Q: What does r²SCAN+U give for monoclinic BiCu2O3 (C2/m)?
A: The spin polarization at EF is 100 %.

Q: What does DFT (r2SCAN) give for hexagonal AsMnRu (P-62m)?
A: The spin polarization at EF is -50 %.